Computed values

tetragonal Ba3TiS5 (I4/mcm), holes by HSE06+SOC → thermopower at 300 K for a doping level of 1e+18 cm⁻³ 467 μV/K, thermopower at 300 K for a doping level of 1e+19 cm⁻³ 274 μV/K, thermopower at 300 K for a doping level of 1e+20 cm⁻³ 118 μV/K, thermopower at 300 K for a doping level of 1e+21 cm⁻³ 55 μV/K
tetragonal Hf4Fe5Al (P4/mmm) by r²SCAN+SOC → magnetocrystalline anisotropy constant 3.78 MJ/m³, magnetic anisotropy energy (MAE) 0.71 meV per magnetic atom, spin magnetisation 0.20 T